Simulation summary

- InZn2Sb2 (space group I4/mmm), +2.4% isotropic strain within the (110) plane: GGA-PBEsol near-Fermi-level density of states (DOS, window half-width ≈ 0.2 eV) 0.341 states/eV per atom, strain energy per atom 2.660 meV atom⁻¹, average in-plane stress (σ_xx + σ_yy)/2 (tensile > 0) 0.801 GPa
- Au2SrGeO4 (space group I222): GGA-PBEsol strong optical absorption onset E_onset at 10 μm⁻¹ 2.173 eV, reflectance (589 nm) 24.31 %, refractive index at 589 nm 2.875, imaginary refractive index (589 nm) 0.420, refractive index at 193 nm 2.000, imaginary refractive index (193 nm) 1.122
- Sb2Se3 (100)/Ga2AsP (100) [zincblende (110)] stack: r²SCAN+rVV10 work of separation W_sep 0.39 J/m2, minimum atom–atom distance between film and substrate 2.61 Å, potential step due to the interface dipole -0.65 eV
- C10H10Cl2N2 (space group P-1): r²SCAN+rVV10 energy above the convex hull 287 meV atom⁻¹, cohesive energy E_c 4.79 eV per atom, density 1.50 g/cc
- beta-ZnP2 (space group P21/c), (100) surface: r²SCAN+rVV10 surface ionization potential (IP) 4.60 eV
- DyTbSi2O7 (space group C2): r²SCAN d_NN(Si–O) 1.62 Å, d_NN(Dy–O) 2.25 Å, d_NN(Tb–O) 2.26 Å
- CaVCrB6 (space group Imm2), +1.6% biaxial strain in the (001) plane: r²SCAN near-Fermi-level density of states (DOS, window half-width ≈ 0.2 eV) 0.394 states/eV per atom, strain energy per atom 6.478 meV atom⁻¹, average in-plane stress (σ_xx + σ_yy)/2 (tensile > 0) 6.687 GPa
- Ba8PdPt4 (space group Cm): r²SCAN V_zz at the Pd nucleus 4.26 ×10²¹ V/m², asymmetry parameter of the electric field gradient at Pd 0.10, unsigned quadrupole coupling constant (QCC) of Pd 68.0 MHz, max. NQR freq. (Pd) 20.4 MHz
- hexagonal NbN (10-11)/Sb2S3 (100) stack: r²SCAN+rVV10 minimum atom–atom distance between film and substrate 2.35 Å, potential step due to the interface dipole -0.102 eV
- Zr4YO9 (space group P1): r²SCAN and PBEsol+U (remark: signs depend on the cell's orientation) d31 coefficient -2.5 pC/N, d32 coefficient -1.8 pC/N, d33 coefficient 1.1 pC/N, d34 coefficient -2.2 pC/N, d35 coefficient 1.0 pC/N, d36 coefficient -5.8 pC/N
- K2HgSiSe4 (space group I-42m), -2.4% uniaxial strain along [001]: r²SCAN ε_s 10.3
- SnSr2O4 (space group Cmce), La at the Sr position: HSE06 (+/0) defect level above the top of the valence band 4.59 eV, (+/0) defect level below the bottom of the conduction band 0.02 eV
- Cu4CdCaO6 (space group Pmm2): HSE06 near-Fermi-level density of states (DOS, window half-width ≈ 0.4 eV) 0.201 states/eV per atom
- Pt6PdNi8 (space group C2/m): r²SCAN magnitude of m_s(Ni) with SOC 0.90 Bohr magnetons, magnitude of m_s(Pd) with SOC 0.24 Bohr magnetons, magnitude of m_s(Pt) with SOC 0.37 Bohr magnetons, total spin mag. moment incl. SO coupling 9.02 μB per formula unit
- HfPdAgAl (space group F-43m), at 5 GPa: HSE06 V/N 16.5 Å3/atom
- In9Pd2Ba (space group P6/mmm): r²SCAN volume-normalized absorption cross section of a small nanosphere in water (400–700 nm) 12 μm²/μm³, volume-normalized absorption cross section of a small nanosphere in water (700–1350 nm) 2.5 μm²/μm³
- ZrK2H6 (space group Ama2): r²SCAN with spin–orbit coupling magnitude of the valence-band spin splitting 0.00 meV, conduction-electron spin splitting 3 meV, coefficient α of the linear-in-k spin splitting in the conduction band 0.09 eV Å
- Sn3RuSr (space group I4mm): r²SCAN enthalpy of formation -0.37 eV per atom
- Fe8Ta3Mg (space group P3m1), neutral Ta vacancy (next to 12 Fe and 4 Ta), 36-atom supercell: PBEsol+DMFT largest screened d-shell local moment in the paramagnetic phase 1.041 Bohr magnetons, largest instantaneous d-shell moment m_inst 2.043 Bohr magnetons
- Cu2Te2Se5 (space group C2/m): r²SCAN+rVV10 V_zz at the Cu nucleus 2.85 ×10²¹ V/m², asymmetry parameter of the electric field gradient at Cu 0.08, unsigned quadrupole coupling constant (QCC) of Cu 15.2 MHz, max. NQR freq. (Cu) 7.58 MHz, V_zz at the Te nucleus -18.6 ×10²¹ V/m², asymmetry parameter of the electric field gradient at Te 0.38
- PtPd2ZnO6 (space group Cmmm), electrons as charge carriers: r²SCAN with spin–orbit coupling (remark: The undoped crystal's own electrons and holes change the coefficient by 10 μV/K or more up to 10²⁰ per cm³ at 300 K, up to 10²¹ at 600 K and up to 10²¹ at 900 K, and the second set's often at heavier doping and lower temperature too. Those values, of which some even have their sign reversed, hang on the overlap, and on giving electrons and holes the same relaxation time. r2SCAN can close a real gap) maximum PF/τ at 300 K 12 ×10¹⁰ W/(m K² s), maximum PF/τ at 600 K 16 ×10¹⁰ W/(m K² s), maximum PF/τ at 900 K 3.1 ×10¹⁰ W/(m K² s)
- Ba3P3I2 (space group Pnma): r²SCAN+rVV10 average QTAIM charge of Ba 1.41 e, average QTAIM charge of P -0.89 e, average QTAIM charge of I -0.78 e
- MgMnP2O7 (space group C2): r²SCAN+U elastic tensor component C46 0.5 GPa
- K2UO4 (space group I4/mmm), holes: HSE06 with spin–orbit coupling absolute Seebeck coefficient S(T = 300 K) at doping level N = 1e+18 cm⁻³ 680 uV/K, absolute Seebeck coefficient S(T = 300 K) at doping level N = 1e+19 cm⁻³ 482 uV/K, absolute Seebeck coefficient S(T = 300 K) at doping level N = 1e+20 cm⁻³ 286 uV/K, absolute Seebeck coefficient S(T = 300 K) at doping level N = 1e+21 cm⁻³ 102 uV/K